Calculated properties

HSE06 + spin-orbit coupling run on InₓGa₁₋ₓAs (x = 0.3125)/GaP₁₋ₓSbₓ (x = 0.875), strained to InP (110) finished: conduction-band offset (GaP₀.₁₂₅Sb₀.₈₇₅ minus In₀.₃₁₂₅Ga₀.₆₈₇₅As) = 0.745 eV, valence-band offset (In₀.₃₁₂₅Ga₀.₆₈₇₅As minus GaP₀.₁₂₅Sb₀.₈₇₅) = -0.653 eV, calculated bandgap of In₀.₃₁₂₅Ga₀.₆₈₇₅As = 0.537 eV, calculated bandgap of GaP₀.₁₂₅Sb₀.₈₇₅ = 0.630 eV
r²SCAN run on RuAl3 (P63/mmc) finished: DOS within ~0.2 eV of EF = 0.252 states/eV per atom